| Formula | Symmetry | Method | Permittivity at 633 nm (ε1) | Permittivity at 633 nm (ε2) |
|---|---|---|---|---|
| CaAg<sub>3</sub>Al<sub>2</sub> | P6/mmm, no. 191 | r2SCAN meta-GGA | -5.5 | 13 |
| Ta3Nb2B6 | Cmmm | r2SCAN meta-GGA | -1.5 | 20 |
| Cu<sub>2</sub>Sb | P4/nmm, no. 129 | r2SCAN meta-GGA | 2.9 | 12 |
| Pd<sub>5</sub>InAs | P4/mmm, no. 123 | r2SCAN meta-GGA | -7.7 | 28 |
| La<sub>2</sub>Zn<sub>4</sub>InGa<sub>3</sub> | P-4m2, no. 115 | r2SCAN meta-GGA | 0.68 | 26 |
| La4Y3ScS8 | R-3m | r2SCAN meta-GGA | -4.2 | 2.2 |
| MoPt<sub>3</sub>Zn<sub>2</sub> | P4/mmm, no. 123 | r2SCAN meta-GGA | -2.8 | 27 |
| Sc<sub>2</sub>InB<sub>2</sub> | Cmmm, no. 65 | r2SCAN meta-GGA | 2.1 | 14 |
| SrRhPtSn<sub>2</sub> | P4/nmm, no. 129 | r2SCAN meta-GGA | -12 | 16 |
| Y6Pt5Cu | Immm | r2SCAN meta-GGA | -3.6 | 9.1 |
| Zr<sub>3</sub>RhIr<sub>2</sub>Zn<sub>3</sub> | P-62m, no. 189 | r2SCAN meta-GGA | 4.9 | 16 |
| Sc<sub>2</sub>RhZn | Pmma, no. 51 | r2SCAN meta-GGA | -3.8 | 12 |
| Cu<sub>6</sub>Au<sub>5</sub>Sb | Immm, no. 71 | r2SCAN meta-GGA | -13 | 11 |
| Ca5InAl5 | P-6m2 | r2SCAN meta-GGA | -3.6 | 17 |
| Sr<sub>2</sub>Os<sub>3</sub>B<sub>5</sub> | C2, no. 5 | r2SCAN meta-GGA | 8.6 | 12 |
| CaAgAu4In2 | R-3m | r2SCAN meta-GGA | -17 | 11 |
| Ca2YZn | P4mm | r2SCAN meta-GGA | -10 | 11 |
| AgPdTe2 | Pmma | r2SCAN meta-GGA | -10 | 12 |
| C15 PrFe<sub>2</sub> | Fd-3m, no. 227 | r2SCAN meta-GGA | -3.8 | 28 |
| La<sub>6</sub>CoIrPt<sub>2</sub> | R3, no. 146 | r2SCAN meta-GGA | -2.7 | 18 |
| CaAg<sub>4</sub>Si<sub>2</sub> | Cmmm, no. 65 | r2SCAN meta-GGA | -5.5 | 11 |
| Ba<sub>2</sub>Rh<sub>2</sub>Zn<sub>3</sub> | C2/m, no. 12 | r2SCAN meta-GGA | -2.1 | 15 |
| ZrRuPtZn | F-43m, no. 216 | r2SCAN meta-GGA | 3.6 | 15 |
| Zr<sub>3</sub>As<sub>2</sub>P | P-3m1, no. 164 | r2SCAN meta-GGA | 2.0 | 10 |